Computed values

When Sr₂C (P4/mmm, #123) is calculated with r²SCAN, the V/N is 36.0 A^3/atom.

When Rb3Ta2BS11 (Cc) is calculated with r2SCAN+rVV10, the V/N is 25.6 A^3/atom.

When NaPuGe2Br8 (P-1) is calculated with r2SCAN+U, the V/N is 33.1 A^3/atom.

When Li2Cd3Cl8 (C2/m) is calculated with r²SCAN, the V/N is 23.8 A^3/atom.